Computed values

We ran HSE06 hybrid DFT on bixbyite yttrium oxide(110) surface (top layer YO3, then 2 Y, 3 O, Y, YO2, O, 2 Y, O, YO2, Y, 3 O, 2 Y, YO3 and YO2, from the bulk band edges) and found that its surface EA is 0.15 eV. When Y2O3 (Ia-3) is measured, the surface electron affinity is 1.84 eV.
We ran r2SCAN meta-GGA on ZnPuO4 in No. 30 and found that its Pu–O nearest-neighbor distance is 1.86 Å and its Zn–O nearest-neighbor distance is 1.96 Å.